{"formula": "hexagonal Ca₆CoP₄", "sg": "P6₃mc", "xc": "r2SCAN meta-GGA", "formation energy [eV per atom]": -1.09}